Computed values

crystal	space group	functional	result
Ga6Fe6Sc	Immm	DFT (r2SCAN)	elastic constant (C11) 255 GPa; elastic constant (C12) 60.5 GPa; elastic constant (C13) 92.1 GPa; elastic constant (C22) 275 GPa; elastic constant (C23) 54.1 GPa; elastic constant (C33) 261 GPa
Ag2MnB2O6	R-3	r2SCAN+U	elastic constant (C15) 2.3 GPa
PdNbZr2	P4/mmm	DFT (r2SCAN)	elastic constant (C11) 178 GPa; elastic constant (C12) 138 GPa; elastic constant (C13) 104 GPa; elastic constant (C33) 182 GPa; elastic constant (C44) 54.4 GPa; elastic constant (C66) 54.8 GPa
InAg2La2	Cmmm	DFT (r2SCAN)	elastic constant (C11) 95.5 GPa; elastic constant (C12) 49.8 GPa; elastic constant (C13) 49.0 GPa; elastic constant (C22) 89.4 GPa; elastic constant (C23) 39.9 GPa; elastic constant (C33) 52.5 GPa
Zn2Sr6Ba	C2/m	DFT (r2SCAN)	elastic constant (C46) -1.8 GPa
Cu6BaTe6S	P2	DFT (r2SCAN)	elastic constant (C46) -0.6 GPa
(O2)RhF6	P-1	r2SCAN+rVV10	elastic constant (C34) -3.7 GPa; elastic constant (C35) -4.0 GPa; elastic constant (C36) 1.2 GPa
Pt2La5O12	C2/m	DFT (r2SCAN)	elastic constant (C44) 42.4 GPa; elastic constant (C55) 49.8 GPa; elastic constant (C66) 48.2 GPa; elastic constant (C15) 17.9 GPa; elastic constant (C25) 0.3 GPa; elastic constant (C35) 0.4 GPa